Calculated properties

With PBEsol, we obtain for Fe₄Co₃Ni [P4/mmm, #123] a magnetic moment of 16.85 μB per formula unit.
With r2SCAN, we obtain for Cu₂Zn₄Si₂O₉ [Cmc2₁, #36] a magnetic moment of 0.00 μB per formula unit.